First-principles data

Calculations on tetragonal K2Yb2BiSb (P4mm, tetragonal) with r²SCAN+rVV10 yield a volume of the unit cell of 229.3 Å³ and a number of atoms in the cell of 6.

Calculations on cubic AuSn2 (Fm-3m, cubic) with revPBE yield a volume of the unit cell (Z = 4) of 321.6 Å³ and a volume per atom of 26.80 Å³.